| Crystal | Symmetry | Theory | Result |
|---|---|---|---|
| ZnSnP2 | P-4m2 | DFT-PBEsol | unit cell volume (Z = 1) 89.10 Å³ |
| O3-NaScO2 | - | DFT-PBEsol | unit cell volume (hexagonal axes) 138.4 Å³; number of atoms in the cell 12 |
| Pb2(VO)3(SeO3)5 | Pnma | DFT (LDA) | unit cell volume (112 atoms) 1514 Å³ |
| zinc-blende ZnS | F-43m | PET-OMat-S (machine-learned potential) | unit cell volume (8 atoms) 161.6 Å³ |
| tetragonal Zr-Pd-Cu compound ZrPdCu | I4mm | DFT (r2SCAN) | unit cell volume (Z = 2) 97.80 Å³ |
| tetragonal Sr-Al compound SrAl4 | I4/mmm | DFT (r2SCAN) | unit cell volume 222.4 Å³; number of atoms in the cell 10; volume per atom 22.24 Å³ |
| monoclinic ordered GaAs0.8Sb0.2 | Cm | PET-OMAD-S+D3(BJ) (machine-learned potential) | unit cell volume (20 atoms) 459.9 Å³ |
| trigonal tellurium | P3_121 | PET-MAD-S 1.6+D3(BJ) (machine-learned potential) | unit cell volume 104.7 Å³; number of atoms in the cell 3 |
| tetragonal zirconium sulfide (Zr5S4) | I4/m | DFT-PBEsol | unit cell volume 358.9 Å³; number of atoms in the cell 18 |
| orthorhombic Ta-W-Os compound Ta6W5Os | Immm | r2SCAN+rVV10 | unit cell volume (24 atoms) 395.8 Å³ |
| cubic Ba-Cu-In compound Ba2CuIn | Fm-3m | hybrid DFT (HSE06) | unit cell volume (Z = 4) 579.0 Å³ |
| rhombohedral CdYAsSe | R3m | mBEEF | unit cell volume (hexagonal axes, Z = 3) 383.7 Å³ |
| CaTiPd2Bi2 | I-42d | DFT (r2SCAN) | unit cell volume 551.0 Å³; number of atoms in the cell 24 |
| monoclinic KSr2Ti2OsO9 | P2_1/m | r2SCAN+U | unit cell volume 359.1 Å³; number of formula units Z 2 |
| CuGeSb | P213 | PET-OMAD-S (machine-learned potential) | unit cell volume (Z = 4) 228.5 Å³; volume per atom 19.04 Å³ |
| rhombohedral ruthenium iron nickel silicide (Ru2FeNiSi8) | R3m | SevenNet-l3i5 (machine-learned potential) | unit cell volume (hexagonal axes) 500.7 Å³; number of formula units Z 3 |